First-principles data

Within vdW-DF3-opt2, NbPd3 in P63/mmc is found to have a unit cell volume (Z = 2) of 122.5 Å³.
Within HSE06, defect chalcopyrite Ga₂CdTe₄ is found to have a unit cell volume of 461.0 Å³, a number of atoms in the cell of 14 and a volume per atom of 32.93 Å³.
Na2In2SiS6 in Cc was studied in optB88-vdW, where its unit cell volume equals 1100 Å³ and its number of formula units Z equals 4.
CuAu-ordered GaP₀.₅As₀.₅ was studied in PBEsol+D3(BJ), where its unit cell volume (4 atoms) equals 84.98 Å³.
UAl4 in Imma was studied in PBE, where its unit cell volume (Z = 4) equals 376.0 Å³.
Within MACE-MPA-0 (machine-learned potential), hafnium molybdenum boride (HfMoB₄) in #71 is found to have a unit cell volume of 112.4 Å³ and a number of atoms in the cell of 12.
Within r²SCAN+rVV10, manganese gold indium selenide (MnAu₃In₂₀Se₃₂) in #42 is found to have a unit cell volume of 6315 Å³ and a number of formula units Z of 4.
cesium silver aluminum phosphide (Cs₂AgAlP₂) in #72 was studied in r²SCAN+rVV10, where its unit cell volume (24 atoms) equals 642.5 Å³.
ScAsS₃ in #148 was studied in vdW-DF-cx, where its unit cell volume (hexagonal axes) equals 627.9 Å³ and its number of atoms in the cell equals 30.
K2Y2Se3S in Cm was studied in r2SCAN, where its unit cell volume equals 458.8 Å³ and its number of formula units Z equals 2.
Within r2SCAN, lanthanum yttrium phosphide (LaYP₂) in #166 is found to have a unit cell volume (hexagonal axes, Z = 3) of 304.3 Å³.
Within PET-MAD-S 1.6 (machine-learned potential), CrB-type TaB is found to have a unit cell volume (Z = 4) of 89.82 Å³ and a volume per atom of 11.23 Å³.